Al6CoLa in P4/mmm was studied in r2SCAN meta-GGA, where its cell volume per atom equals 18.5 Å3/atom.